First-principles data

Task: estimate the a learned potential, harmonic, on a structure that the potential relaxed and DFT didn't result for Fe3CoGa (space group R-3m).
Answer: upper-to-lower edge frequency ratio of the lowest phonon band gap (machine-learning potential, 1 if no gap) 1, zero-point energy from a machine-learned potential 38.9 meV per atom and vibrational contribution to the entropy at T = 298 K (ML potential) 136.0 J/(mol K)

Q: What does r2SCAN give for YPd2Au8 (space group C2/m)?
A: The energy above hull (E_hull) is 29 meV per atom, the atomisation energy per atom is 3.93 eV per atom, the density of states at the Fermi level is 0.37 per eV per atom, the unrenormalized Sommerfeld coefficient γ_0 is 9.6 mJ/(mol K²), the crystal density is 15.94 g/cm3 and the energy of formation including the spin-orbit interaction is -0.323 eV per atom.